Simulation summary

We ran r2SCAN on ZnMnS2 (space group P3m1) and found that its average on-site harmonic force constant for zinc is 102 N/m, its average on-site harmonic force constant for manganese is 119 N/m and its average on-site harmonic force constant for sulfur is 140 N/m.

We ran GLLB-SC on CdMgP4Si2 (space group I-4) and found that its CBM effective mass is 0.41 m_e.

We ran HSE06 on F on O's site next to a vacancy of Sn in rutile SnO2 (space group P42/mnm) (remark: the host may rearrange around F_O–v_Sn(+1); F_O–v_Sn can rearrange into a lower defect) and found that its total magnetic moment in charge state +1 is 2 Bohr magnetons.

When the (110) face of magnesium amidoborane monoammoniate (space group P2_1/c) (terminated by a half-occupied layer of H over a half-occupied layer of H, HB, 2 H (out of H2B), a half-occupied layer of N2H4, a half-occupied layer of H, a half-occupied layer of N2H4, B (out of H2B), a half-occupied layer of H, 2 H, 2 H, MgN2, a half-occupied layer of H and MgH2, from the bulk band edges) is calculated with HSE06, the surface ionisation energy is 7.40 eV.